Within r²SCAN with HSE06 band edges, PdTe2 on AlN(0001) (remark: this method failed its lab check) is found to have a φBn of 2.21 eV and a φBp of 3.40 eV. the MgPd(100)/ThS2(001) interface, coincidence cell 4 was studied in r²SCAN+rVV10 with HSE06 band edges (remark: this method failed a lab check: a barrier's change between two metals on one substrate), where its φBn equals 0.380 eV and its φBp equals 1.27 eV.